Calculated properties

Within r2SCAN+rVV10, the (0001) facet of K3GaV2O8 [P-3m1] (remark: about 0.5 eV more on a face of like energy; the crystal distorts in a learned potential) is found to have a surface semilocal electron affinity of 2.49 eV and a surface semilocal ionisation energy of 6.26 eV.